{"compound": "Ru4MnHf5", "space_group": "P4/mmm", "method": "DFT-r2SCAN", "Vzz(Mn) [×10²¹ V/m²]": 1.24, "EFG asymmetry parameter η at the Mn site": 0.00, "magnitude of e²qQ/h at the Mn site [MHz]": 9.88, "position of the highest-frequency peak in the manganese NQR spectrum [MHz]": 2.97}
{"compound": "AlRu2Ti", "space_group": "P4/mmm", "system": "neutral antisite Al on the Ti sublattice, 32 atoms per supercell", "method": "DFT-PBEsol", "density of electronic states g(E) within roughly 0.4 eV on either side of the Fermi level [states/eV per atom]": 0.653}
{"compound": "CuYPO", "space_group": "P4/nmm", "method": "DFT-r2SCAN", "ρ × λ (worst axis) [×10⁻¹⁶ Ω m²]": 234}
{"compound": "Fe11O16", "space_group": "R-3m", "method": "r²SCAN+U", "net magnetic moment μ [Bohr magnetons per atom]": 0.96}
{"compound": "Cu5La4BaO12", "space_group": "P4/m", "method": "r²SCAN+U", "energy above hull (E_hull) [meV per atom]": 12, "mass density [g/cc]": 6.87}
{"compound": "CrYBa2O6", "space_group": "Fm-3m", "method": "r²SCAN+U", "effective valence band density of states (300 K) [cm^-3]": 7e+20, "splitting between the top valence band and the next same-spin band [eV]": 0.35, "energy separation between the spin-up and spin-down valence-band maxima [eV]": 0.35}
{"compound": "MoTaB2", "space_group": "Amm2", "system": "(013) face", "method": "DFT-r2SCAN", "surface energy [J m⁻²]": 3.09}
{"compound": "BiO2", "space_group": "I41/amd", "method": "DFT-r2SCAN", "average net Bader charge per Bi atom [e]": 2.25, "average net Bader charge per O atom [e]": -1.13}
{"compound": "SnInAgTe4", "space_group": "I-4", "method": "r²SCAN+SOC", "formation energy per atom [eV atom⁻¹]": -0.29}
{"compound": "NbRbTeO6", "space_group": "Imma", "method": "DFT-r2SCAN", "energy above hull (E_hull) [meV per atom]": 0.0, "E_coh [eV atom⁻¹]": 5.00, "mass density [g/cc]": 4.89, "energy of formation including the spin-orbit interaction [eV atom⁻¹]": -2.052}
{"compound": "interface of β-Ga1.5Al0.5O3 with β-Ga1.25Al0.75O3, (001) orientation, at the in-plane lattice constant of β-Ga1.25Al0.75O3", "method": "a dielectric-dependent hybrid + SOC", "conduction-band edge of the second layer above that of the first layer [eV]": 0.237, "computed Eg(first layer) [eV]": 5.61, "computed Eg(second layer) [eV]": 5.94}
{"compound": "Cs3Na(O2)4", "space_group": "I-42m", "method": "DFT-r2SCAN", "splitting between the top valence band and the next same-spin band [eV]": 0.00}